orthorhombic SrRa2Cl6 (space group #71) / PBEsol, harmonic / ratio of the lowest phonon gap's upper edge to its lower (1 if there is no gap) by PBEsol: 1 / zero-point energy by PBEsol: 22.0 meV per atom / vibrational entropy at 298 K by PBEsol: 377.1 J/(mol K)
cubic potassium iodide (KI) (space group #225), at 2 GPa / PET-OMAD-S (machine-learned potential) / mean linear thermal expansion coefficient at 300 K: 31.38 10⁻⁶/K / mean Grüneisen parameter at 300 K: 1.876 / heat capacity at constant pressure at 300 K: 51.54 J/(mol K) / entropy at 298.15 K: 98.98 J/(mol K) [lab value: KI (Fm-3m) at ambient pressure: linear thermal expansion coefficient 40 10⁻⁶/K (300 K), Grüneisen parameter 1.63 (298 K, thermal expansion), heat capacity 52.93 J/(mol K) (298 K), standard entropy 106.3 J/(mol K) (298.15 K)]
orthorhombic Zn2Ir (space group #63), element: Zn / a learned potential, harmonic, at constant volume, on a structure that the potential relaxed and DFT didn't / harmonic heat capacity at 298 K by a learned potential: 71.1 J/(mol K)
O3-RhNaO2 / GGA-PBEsol / lowest optical phonon at the zone centre (negative if imaginary): 175.1 cm⁻¹ / mean linear thermal expansion coefficient at 300 K: 11.17 10⁻⁶/K / mean Grüneisen parameter at 300 K: 1.390 / heat capacity at constant pressure at 300 K: 78.96 J/(mol K) / entropy at 298.15 K: 71.12 J/(mol K)